formula & space group & case & theory & remark & result \\
\hline
ZnS & P3m1 & F on S's site, site 1a at 0 0 0.34 & DD-RSH-CAM & - & (+/−) transition level above the valence band 3.09 eV; (+/−) transition level below the conduction band 1.01 eV \\
CaHfO$_7$Ti$_2$ & P$\bar{1}$, triclinic & V$_{O}$, Wyckoff position 2i (0.07, 0.22, 0.79) & r2SCAN with HSE06 band edges & further charges may be stable & (2+/+) double donor level above the valence band 3.72 eV; (2+/+) double donor level below the conduction band 0.91 eV; (+/0) donor level above the valence band 4.44 eV; (+/0) donor level below the conduction band 0.19 eV \\
Br$_7$STa$_3$ & Cm, monoclinic & Te$_{Br}$, 2a site at (0.44, 0, 0.27) & HSE06 & - & (0/−) acceptor level above the valence band 0.96 eV; (0/−) acceptor level below the conduction band 0.63 eV \\
F$_5$HfRb & Cmce, orthorhombic & V$_{F}$, Wyckoff site 16g, x = 0.14, y = 0.21, z = 0.29 & HSE06 & - & (+/0) donor level above the valence band 7.73 eV; (+/0) donor level below the conduction band 1.39 eV; (0/−) acceptor level above the valence band 8.08 eV; (0/−) acceptor level below the conduction band 1.03 eV \\
BaSc2Te4 & Pnma & F on Te's site, site 4c at 0.09 0.25 0.57 & HSE06 & - & (+/0) donor level above the valence band 1.02 eV; (+/0) donor level below the conduction band 0.02 eV \\
MgHfN2 & I41/amd & C on N's site & HSE06 & - & (3+/+) transition level above the valence band 0.23 eV; (3+/+) transition level below the conduction band 1.55 eV; (+/0) donor level above the valence band 0.27 eV; (+/0) donor level below the conduction band 1.51 eV; (0/−) acceptor level above the valence band 0.54 eV; (0/−) acceptor level below the conduction band 1.24 eV \\
monoclinic HfO2 & P21/c & F on O's site next to Nb on Hf's site & HSE06 & - & (2+/+) double donor level above the valence band 3.39 eV; (2+/+) double donor level below the conduction band 2.30 eV; (+/0) donor level above the valence band 4.09 eV; (+/0) donor level below the conduction band 1.60 eV \\
BrGaPo & P2$_1$/c, monoclinic & Br$_{i}$ & HSE06 & - & (+/−) transition level above the valence band 1.08 eV; (+/−) transition level below the conduction band 1.11 eV \\
AgVO3·H2O & Pnma & Cl on O's site, site 4c at 0.2 0.25 0.23 & r2SCAN+rVV10 with HSE06 band edges & further charges may be stable & (+/0) donor level above the valence band 1.84 eV; (+/0) donor level below the conduction band 1.49 eV \\
monoclinic ZrO2 & P21/c & F on O's site next to Mg on Zr's site & PBE0 & the host may rearrange around F_O–Mg_Zr(+1) & (+/−) transition level above the valence band 1.52 eV \\
K6Na3GaSb4 & P63/mmc & interstitial H & r2SCAN+rVV10 with HSE06 band edges & - & (+/−) transition level above the valence band 0.77 eV; (+/−) transition level below the conduction band 0.60 eV \\
Ag2InGaO4 & P-3m1 & Sr on Ag's site & r2SCAN with HSE06 band edges & - & (+/0) donor level above the valence band 1.70 eV; (+/0) donor level below the conduction band 0.05 eV \\